Computed values

With PBEsol, we obtain for NbAu₄ (I4/m) a unit cell volume (Z = 2) of 169.5 Å³.